DFT results

crystal	symmetry	functional	remark	result
Na2NbSe3	P-1	HSE06	-	theoretical band gap 1.23 eV
antipolar orthorhombic zirconium(IV) oxide	-	r2SCAN	-	mean Bader charge (Zr) 2.69 e; mean Bader charge (O) -1.34 e
BaNbF6	P-1, no. 2	r2SCAN	-	bulk over shear modulus 1.84; longitudinal sound speed 3.83 km/s; transverse sound speed 2.15 km/s; mean sound speed 2.39 km/s; Debye temperature 291 K; minimum lattice thermal conductivity 0.75 W/(m K)
amorphous NbHfOx (Nb:Hf = 54:46)	-	r²SCAN+rVV10	a learned potential made the glass; this method failed its lab check; its conductivities tend to be low	Allen-Feldman thermal conductivity (100 K) 0.364 W/(m K); Allen-Feldman thermal conductivity (150 K) 0.503 W/(m K); Allen-Feldman thermal conductivity (200 K) 0.608 W/(m K); Allen-Feldman thermal conductivity (250 K) 0.685 W/(m K); Allen-Feldman thermal conductivity (400 K) 0.817 W/(m K); Allen-Feldman thermal conductivity (500 K) 0.860 W/(m K)